## rhombohedral AlLaO3 (R-3c), -0.8% uniaxial strain along [0001]
GGA-PBEsol results
energy relative to the unstrained cell: 0.805 meV/atom
uniaxial stress, positive in tension: -2.998 GPa

## BaMg2P2O8 (P-3), -3% biaxial strain in the (0001) plane, other dimensions held
GGA-PBEsol results
energy relative to the unstrained cell: 16.62 meV/atom
mean in-plane stress, positive in tension: -5.765 GPa

## Ca6S5Se (C2/m), -1% uniaxial strain along [100]
MACE-MPA-0 (machine-learned potential) results
energy relative to the unstrained cell: 0.644 meV/atom
uniaxial stress, positive in tension: -0.860 GPa

## Fe3SnGe2 (P6/mmm), -1.5% uniaxial strain along [11-20], other dimensions held
BEEF-vdW results
remark: doubtful
energy relative to the unstrained cell: 2.503 meV/atom
uniaxial stress, positive in tension: -3.137 GPa

## Al2RbCsS4 (C2), -3% uniaxial strain along [010], other dimensions held
GGA-PBEsol results
energy relative to the unstrained cell: 2.169 meV/atom
uniaxial stress, positive in tension: -0.838 GPa

## Al2InAs3 (Imm2), -3.6% biaxial strain in the (001) plane, other dimensions held
GGA-PBEsol results
energy relative to the unstrained cell: 32.22 meV/atom
mean in-plane stress, positive in tension: -6.292 GPa

## SnIn2Rh2 (P-3m1), -3% biaxial strain in the (0001) plane
HSE results
remark: doubtful
energy relative to the unstrained cell: 27.05 meV/atom

## 4H-SnS2, +0.75% shear strain between [1-100] and [11-20]
rVV10 results
energy relative to the unstrained cell: 0.171 meV/atom
shear stress: 0.309 GPa